Computed values

- BaCu2O4 (space group #65): HSE unit cell volume 220.5 Å³, number of atoms in the cell 14
- CsTlBr2 (space group #166): GGA-PBEsol cell volume V (hexagonal axes, 12 atoms) 485.7 Å³
- ZnTe: r²SCAN unit cell volume 228.8 Å³, number of atoms in the cell 8
- SrCu4P2 (space group #136): r²SCAN unit cell volume (Z = 2) 210.3 Å³